Computed values

Cu2ZnO3 in Pmmn was studied in DFT (r2SCAN), where its dE_g/dP equals -0.5 meV/GPa, its computed band-gap deformation potential dE_g/d ln V equals 0.04 eV, its computed aV (lowest direct gap) equals 0.19 eV, its logarithmic volume derivative of the magnetic moment equals 0.41 and its bulk modulus B equals 84.5 GPa.